DFT results

compound  symmetry  functional  result
Au2CdNb  P4/mmm, No. 123  SevenNet-0 (machine-learned potential)  unit cell volume (4 atoms) 74.65 Å³
SrMgOTe  Cmcm  SevenNet-l3i5 (machine-learned potential)  conventional cell volume (Z = 4) 376.8 Å³
GeNa2S4Sr  R3c, No. 161  RPBE  volume of the conventional unit cell (hexagonal axes, 144 atoms) 3668 Å³
Br2CO2  C2/m, No. 12  r2SCAN+rVV10  unit-cell volume (Z = 2) 245.5 Å³
AlGaN2  Pmn21, No. 31  DFT-PBEsol  unit cell volume (8 atoms) 87.33 Å³
NiO9S3  Cc, No. 9  r2SCAN+U  unit cell volume (52 atoms) 722.8 Å³; volume per atom 13.90 Å³
MgO4Ti2  I41/a, No. 88  r2SCAN+U  cell volume V 314.4 Å³; number of atoms in the cell 28
GeSnTe2  Pmc21, No. 26  r2SCAN+rVV10  unit-cell volume 241.8 Å³; number of atoms in the cell 8
CdZnSnO4  Pmma  DFT-PBEsol  unit cell volume (14 atoms) 181.9 Å³
Al11Ti5  P4mm, No. 99  DFT-PBEsol  unit cell volume 248.1 Å³; number of formula units Z 1
Mg5PdIn  P4/mmm  DFT-HSE06  volume of the conventional unit cell (Z = 1) 149.6 Å³; volume per atom 21.37 Å³
α-PbO2-type GeO2  Pbcn  HISS  volume of the conventional unit cell (Z = 4) 106.9 Å³